r2SCAN meta-GGA predicts that Ca2Zn6Sn (P-3m1) has a ħω_p of 4.66 eV, an rms electron group velocity at E_F of 7.12 ×10⁵ m/s, an interconnect figure of merit ρλ of 17.4 ×10⁻¹⁶ Ω m², a plasma frequency along the direction where it is lowest of 4.65 eV, a highest plasma frequency ω_p in any direction of 4.67 eV and an electrical resistivity times electron mean free path (ρ·λ) for transport along the best axis of 17.2 ×10⁻¹⁶ Ω m².

r2SCAN meta-GGA predicts that ScHfIr2 (No. 123) has a N(E_F) with SOC of 0.42 per eV per atom and a binding energy per atom relative to free atoms (SOC included) of 6.75 eV/atom.

r2SCAN+rVV10 gives Co(C4H6N8)(N3)2 (No. 2) a principal EFG component V_zz at the Co site of -12.7 ×10²¹ V/m², a Co-site field-gradient asymmetry parameter of 0.51, an absolute value of eQV_zz/h at the cobalt nucleus of 129 MHz and a highest pure quadrupole resonance frequency of cobalt of 26.9 MHz.

r2SCAN meta-GGA predicts that Tb2PBr2 (No. 164) has a width of the transparency window above the lowest plasmon of 0.75 eV, a spectral bandwidth of optical hyperbolicity of 1.34 eV, a chroma C* of 22, a lightness index L* of 48, a color coordinate a* of -4 and a b* of -21.

r2SCAN with spin–orbit coupling predicts that holes in the valence band of TlC3H2S (No. 2) has an absolute Seebeck coefficient S(T = 900 K) at doping level N = 1e+18 cm⁻³ of 743 μV/K, an absolute Seebeck coefficient S(T = 900 K) at doping level N = 1e+19 cm⁻³ of 545 μV/K, an absolute Seebeck coefficient S(T = 900 K) at doping level N = 1e+20 cm⁻³ of 347 μV/K and an absolute Seebeck coefficient S(T = 900 K) at doping level N = 1e+21 cm⁻³ of 147 μV/K.

r2SCAN meta-GGA predicts that Sr3CaRe2N6 (No. 164) has a linear pressure coefficient of E_g of -58.1 meV/GPa, a calculated ∂E_g/∂(ln V) of 4.37 eV, a calculated volume deformation potential of the minimum direct band gap of 4.52 eV and a bulk modulus of 75.2 GPa.

r2SCAN with spin–orbit coupling predicts that holes in MgGa2TiO6 (R3) has an absolute Seebeck coefficient S(T = 900 K) at doping level N = 1e+18 cm⁻³ of 891 μV/K, an absolute Seebeck coefficient S(T = 900 K) at doping level N = 1e+19 cm⁻³ of 693 μV/K, an absolute Seebeck coefficient S(T = 900 K) at doping level N = 1e+20 cm⁻³ of 494 μV/K and an absolute Seebeck coefficient S(T = 900 K) at doping level N = 1e+21 cm⁻³ of 297 μV/K.

r2SCAN meta-GGA gives ScZr2Fe9 (No. 166) a D(E_F) of 0.50 per eV per atom.